Within r2SCAN+D3(BJ)-ATM, WMoS2Te2 (P2/m) is found to have a volume of the unit cell of 261.6 Å³, a number of formula units Z of 2 and a volume per atom of 21.80 Å³.

Within rigid-ion Morse (force field), GeSi3O8 (C2) is found to have a volume of the unit cell of 347.8 Å³ and a number of formula units Z of 2.

Within DFT-PBE, Zn2SO4 (P2/c) is found to have a volume of the unit cell of 207.0 Å³ and a number of formula units Z of 2.

Within DFT-r2SCAN, Lu3CuSb2Te2 (P-4m2) is found to have a volume of the unit cell (8 atoms) of 285.6 Å³.

Within MACE-MPA-0 (machine-learned potential), Ni2Pt3Co2 (Cm) is found to have a volume of the unit cell of 185.7 Å³ and a number of atoms in the cell of 14.

In5GaP6 (C2/m) was studied in GAM, where its volume of the unit cell equals 535.0 Å³ and its number of atoms in the cell equals 24.

Tb2Rh3Si5 (C2/c) was studied in DFT-r2SCAN, where its volume of the unit cell equals 651.2 Å³ and its number of formula units Z equals 4.

YCu (Pm-3m) was studied in PBE+D3, where its volume of the unit cell (Z = 1) equals 40.28 Å³.